Calculated properties

Q: What does DFT-PBEsol give for CuCrTe4 (space group No. 10) ((100)-plane biaxial strain: +3%)?
A: The average volume per atom is 25.5 Å³/atom.

Q: What does AMSET without the carriers' screening of phonons (r²SCAN's bands fitted to HSE06's, with spin-orbit coupling) give for ScCdCuTl2Te4 (space group No. 8)?
A: The Fröhlich scattering fraction for holes in the impurity-free crystal at 600 K is 97 %, the best-to-worst-axis S²σ ratio at 600 K from AMSET, at the hole concentration that maximises the best-axis S²σ is 8.3, the maximum p-type power factor along the best axis at 600 K from AMSET is 17.7 μW/(cm K²), the p-type conductivity at p = 10¹⁹ cm⁻³ and 600 K (AMSET) is 17 S/cm and the μ_h (p = 10¹⁹ cm⁻³, 600 K, AMSET) is 11 cm²/(V s).